{"formula": "Ir2WO7", "sg": "P21", "xc": "PET-OMat, harmonic, on a structure that the potential relaxed and DFT didn't", "upper-to-lower edge frequency ratio of the lowest phonon band gap (machine-learning potential, 1 if no gap)": 1.03, "ZPE (MLIP) [meV atom⁻¹]": 74.3, "S_vib (298 K, MLIP) [J/(mol K)]": 175}
{"formula": "F7 Ta1 Ti1", "sg": "No. 12", "xc": "PET-OMat, harmonic, on a structure that the potential relaxed and DFT didn't", "upper-to-lower edge frequency ratio of the lowest phonon band gap (machine-learning potential, 1 if no gap)": 1, "ZPE (MLIP) [meV atom⁻¹]": 54.5, "S_vib (298 K, MLIP) [J/(mol K)]": 197.1}
{"formula": "In1 N3 Zn3", "sg": "No. 115", "xc": "PET-MAD, harmonic, on a structure that the potential relaxed and DFT didn't", "upper-to-lower edge frequency ratio of the lowest phonon band gap (machine-learning potential, 1 if no gap)": 1.09, "ZPE (MLIP) [meV atom⁻¹]": 55.3, "S_vib (298 K, MLIP) [J/(mol K)]": 176.4}
{"formula": "InGaTeS2", "sg": "Cmc21", "xc": "a learned potential, harmonic, on a structure that the potential relaxed and DFT didn't", "upper-to-lower edge frequency ratio of the lowest phonon band gap (machine-learning potential, 1 if no gap)": 1.09, "ZPE (MLIP) [meV atom⁻¹]": 32.9, "S_vib (298 K, MLIP) [J/(mol K)]": 173.5}
{"formula": "Co2 Cu1 Se3", "sg": "No. 12", "xc": "PET-OMat, harmonic, on a structure that the potential relaxed and DFT didn't", "upper-to-lower edge frequency ratio of the lowest phonon band gap (machine-learning potential, 1 if no gap)": 1, "ZPE (MLIP) [meV atom⁻¹]": 28.8, "S_vib (298 K, MLIP) [J/(mol K)]": 208.8}
{"formula": "hafnium oxide (HfO2)", "sg": "No. 11", "experiment": "HfO2 (phase not stated): standard entropy = 59 J/(mol K) (298 K)", "xc": "PET-MAD, harmonic, on a structure that the potential relaxed and DFT didn't", "upper-to-lower edge frequency ratio of the lowest phonon band gap (machine-learning potential, 1 if no gap)": 1, "ZPE (MLIP) [meV atom⁻¹]": 69.5, "S_vib (298 K, MLIP) [J/(mol K)]": 56.1}
{"formula": "Ga2IrO5", "sg": "C2/m", "xc": "PET-MAD, harmonic, on a structure that the potential relaxed and DFT didn't", "upper-to-lower edge frequency ratio of the lowest phonon band gap (machine-learning potential, 1 if no gap)": 1.02, "ZPE (MLIP) [meV atom⁻¹]": 73.6, "S_vib (298 K, MLIP) [J/(mol K)]": 139.2}
{"formula": "Co1 Cu2 O5 Sb1", "sg": "No. 14", "xc": "PET-OMat, harmonic, on a structure that the potential relaxed and DFT didn't", "upper-to-lower edge frequency ratio of the lowest phonon band gap (machine-learning potential, 1 if no gap)": 1.04, "ZPE (MLIP) [meV atom⁻¹]": 60.5, "S_vib (298 K, MLIP) [J/(mol K)]": 199.8}
{"formula": "double perovskite strontium nickel tungstate (Sr2NiWO6)", "sg": "No. 87", "xc": "a learned potential, harmonic, on a structure that the potential relaxed and DFT didn't", "upper-to-lower edge frequency ratio of the lowest phonon band gap (machine-learning potential, 1 if no gap)": 1.24, "ZPE (MLIP) [meV atom⁻¹]": 61.0, "S_vib (298 K, MLIP) [J/(mol K)]": 224}
{"formula": "Ag1 O5 Ti1 V1", "sg": "No. 14", "xc": "PET-MAD, harmonic, on a structure that the potential relaxed and DFT didn't", "upper-to-lower edge frequency ratio of the lowest phonon band gap (machine-learning potential, 1 if no gap)": 1.03, "ZPE (MLIP) [meV atom⁻¹]": 64.1, "S_vib (298 K, MLIP) [J/(mol K)]": 185.6}
{"formula": "Li2PdH6", "sg": "Fm-3m", "case": "element: Li", "xc": "a learned potential, harmonic, on a structure that the potential relaxed and DFT didn't", "upper-to-lower edge frequency ratio of the lowest phonon band gap (machine-learning potential, 1 if no gap)": 2.08, "ZPE (MLIP) [meV atom⁻¹]": 147.4, "S_vib (298 K, MLIP) [J/(mol K)]": 124.2, "average vibrational frequency of Li from a machine-learning potential [1/cm]": 232, "1D u_rms (Li, 298 K, ML potential) [angstrom]": 0.161}
{"formula": "BaCr2RuO6", "sg": "Cmcm", "xc": "PET-OMat, harmonic, on a structure that the potential relaxed and DFT didn't", "upper-to-lower edge frequency ratio of the lowest phonon band gap (machine-learning potential, 1 if no gap)": 1.11, "ZPE (MLIP) [meV atom⁻¹]": 63.8, "S_vib (298 K, MLIP) [J/(mol K)]": 194}